Formula; Symmetry; System; Theory; Result
rhombohedral Ta3C2; R-3c, No. 167; -; DFT-PBEsol; "lowest optical phonon at the zone centre (negative if imaginary) 121.9 cm⁻¹; resistivity from phonons at 300 K (in the basal plane) 61.95 μΩ cm; resistivity from phonons at 300 K (along c) 27.99 μΩ cm; electron-phonon coupling constant λ 0.729; electrons' mean free path at 300 K 3.092 nm"
monoclinic Li2TlInI4; P2/m, No. 10; -; DFT-PBEsol; "lowest optical phonon at the zone centre (negative if imaginary) 28.53 cm⁻¹; mean electronic relative permittivity 5.749; long-wavelength refractive index (mean over directions) 2.398"
rhombohedral CdB2GeO6; R-3, No. 148; in the MgB2GeO6 lattice; DFT-PBEsol; "lowest optical phonon at the zone centre (negative if imaginary) 159.3 cm⁻¹; mean electronic relative permittivity 3.676; long-wavelength refractive index (mean over directions) 1.917; birefringence (extraordinary less ordinary index) -0.124"
SrZrAs2O8; C2/m; -; SevenNet-l3i5 (machine-learned potential); lowest optical phonon at the zone centre (negative if imaginary) -32.72 cm⁻¹
tetragonal AuGaTe2; I-42d, No. 122; in the AuInTe2 lattice; PET-MAD-S 1.6+D3(BJ) (machine-learned potential); lowest optical phonon at the zone centre (negative if imaginary) 13.83 cm⁻¹
cubic CrFeCoPb; F-43m, No. 216; in the CrFeCoGe lattice; DFT-r2SCAN; lowest optical phonon at the zone centre (negative if imaginary) 257.5 cm⁻¹
monoclinic MoW3O12; Pm, No. 6; -0.8% equibiaxial strain in (001); DFT-HSE06; lowest optical phonon at the zone centre (negative if imaginary) -47.22 cm⁻¹
tetragonal InGa3P2Sb2; P-4m2, No. 115; -; DFT-PBEsol; lowest optical phonon at the zone centre (negative if imaginary) 47.16 cm⁻¹
tetragonal Nb3CrMo4; P4/mmm, No. 123; in the Nb3TiMo4 lattice; DFT-HSE06; lowest optical phonon at the zone centre (negative if imaginary) 56.94 cm⁻¹
rhombohedral Na2CuRhCl6; R3, No. 146; -; DFT-r2SCAN; lowest optical phonon at the zone centre (negative if imaginary) 65.45 cm⁻¹
trigonal Hf4Sb2AsP; P-3m1, No. 164; -; PET-OMAD-S (machine-learned potential); lowest optical phonon at the zone centre (negative if imaginary) 73.86 cm⁻¹
tetragonal LaGeAl3; I4mm, No. 107; -; DFT-HSE06; lowest optical phonon at the zone centre (negative if imaginary) 105.3 cm⁻¹
tetragonal CdAg2ZrS4; I-4, No. 82; -; DFT-r2SCAN; lowest optical phonon at the zone centre (negative if imaginary) 29.01 cm⁻¹
trigonal Ta2CuCS2; P3m1, No. 156; -; SevenNet-0 (machine-learned potential); lowest optical phonon at the zone centre (negative if imaginary) 74.24 cm⁻¹
tetragonal GeC; P42/mnm, No. 136; in the SiC lattice; PET-OMAD-S+D3(BJ) (machine-learned potential); lowest optical phonon at the zone centre (negative if imaginary) -68.13 cm⁻¹
Sc2S3; R-3c; -; DFT-PBEsol; "lowest optical phonon at the zone centre (negative if imaginary) 106.3 cm⁻¹; mean lattice thermal conductivity at 300 K 5.726 W/(m K); lattice thermal conductivity across the c axis at 300 K 4.971 W/(m K); lattice thermal conductivity along the c axis at 300 K 7.235 W/(m K); mean lattice thermal conductivity at 300 K with a single isotope of each element 5.741 W/(m K)"